Calculated properties

Crystal, Space group, Theory, Remark, Result
K2MnAgH6, Fm-3m, r²SCAN, -, unit-cell volume 485.2 Å³; number of formula units Z 4
MgZn3S4, C2, r²SCAN, -, unit-cell volume 568.3 Å³; number of formula units Z 4
Cs3Au2Br, "P4/mmm, No. 123", HSE06, -, unit-cell volume 252.4 Å³; number of formula units Z 1; volume per atom 42.06 Å³
CoPb2TeO6, Fm-3m, MACE-MPA-0 (machine-learned potential), not the ground state, unit-cell volume 534.5 Å³; number of formula units Z 4
Sn3SSe5, P31m, r²SCAN+D3(BJ), -, unit-cell volume (9 atoms) 231.8 Å³
PbBi, "P4/mmm, No. 123", GGA-PBE, -, unit-cell volume (2 atoms) 64.29 Å³
Ga5P3Sb2, I-4m2, r²SCAN, -, unit-cell volume (20 atoms) 468.7 Å³
Pd4HgPb7, "P-43m, No. 215", r²SCAN, -, unit-cell volume (Z = 1) 301.4 Å³; volume per atom 25.12 Å³
Sr2Ti3O8, Pmmn, r²SCAN, -, unit-cell volume (Z = 2) 309.9 Å³
MgNiZn, "I4mm, No. 107", r²SCAN, -, unit-cell volume (Z = 2) 84.54 Å³
PdTeSe, P21/c, GGA-PBE, -, unit-cell volume 277.0 Å³; number of formula units Z 4
CuCd4As3, P-6m2, MACE-MPA-0 (machine-learned potential), doubtful: it relaxed to a cell whose proportions differ from the given one's by over 8%, unit-cell volume (8 atoms) 190.2 Å³; volume per atom 23.78 Å³
monoclinic barium bismuthate, "C2/m, No. 12", PBE+D4, -, unit-cell volume 343.7 Å³; number of atoms in the cell 20
aluminum selenide, "Imm2, No. 44", PET-OMat-S (machine-learned potential), -, unit-cell volume (10 atoms) 261.6 Å³
NbW5Mo2, "I4/mmm, No. 139", LDA, -, unit-cell volume 249.3 Å³; number of atoms in the cell 16; volume per atom 15.58 Å³
NbIrPb, "F-43m, No. 216", r²SCAN, -, unit-cell volume (12 atoms) 248.8 Å³